First-principles data

## Sc6PtAl5 (Cmmm, orthorhombic)
r2SCAN results
unscreened plasma energy of free electrons: 2.36 eV
least unscreened plasma energy over polarisations: 2.17 eV
lowest plasmon: 14.23 eV
plasmonic quality −ε1/ε2 at 633 nm: 0.06
sunlight absorbed by an opaque piece: 43 %
daylight through a 10 nm film: 23 %

## CaCu5In (I-4m2, tetragonal)
r2SCAN results
unscreened plasma energy of free electrons: 4.89 eV
least unscreened plasma energy over polarisations: 4.47 eV
lowest plasmon: 11.91 eV
plasmonic quality −ε1/ε2 at 633 nm: 1.5
sunlight absorbed by an opaque piece: 27 %
daylight through a 10 nm film: 41 %

## TiNbCP (P-6m2)
r2SCAN results
unscreened plasma energy of free electrons: 2.38 eV
least unscreened plasma energy over polarisations: 2.05 eV
lowest plasmon: 21.26 eV
sunlight absorbed by an opaque piece: 45 %
daylight through a 10 nm film: 22 %
width of hyperbolic range: 0.00 eV

## Ni7InP2 (I4/mmm, tetragonal)
r2SCAN results
unscreened plasma energy of free electrons: 4.07 eV
least unscreened plasma energy over polarisations: 3.96 eV
lowest plasmon: 18.60 eV
plasmonic quality −ε1/ε2 at 633 nm: 0.34
sunlight absorbed by an opaque piece: 38 %
daylight through a 10 nm film: 27 %